Q: What does DFT-PBE give for RbCaI3 (Pnma)?
A: The atomic volume is 44.1 Å^3/atom.

Q: What does PBEsol, for the best-conducting or the mean polarisation give for Al2NiCa (#63) (wavelength: 633, thickness: 10) (remark: above a zero of ε1 at 1.99 eV that is too damped to count)?
A: The lowest plasmon energy (best-conducting or mean polarization) is 13.48 eV.

Q: What does DFT (r2SCAN) give for FeTiN2 (I41/amd)?
A: The bulk modulus is 254 GPa.

Task: estimate the DFT-PBE result for IrBi3Br2 (#63).
Answer: ρ_calc 8.24 g/cm3, energy relative to the most stable decomposition products 14 meV/atom, cohesive energy of the solid 3.29 eV per atom and DOS(EF) 0.42 per eV per atom